Calculated properties

## TiCrAs in P-62m, compare: mixture
DFT-PBEsol results
GGA-PBEsol atomic volume: 13.61 A^3/atom
PBEsol formation energy: -0.658 eV/atom
largest atomic magnetic moment calculated with the PBEsol functional: 0.00 μ_B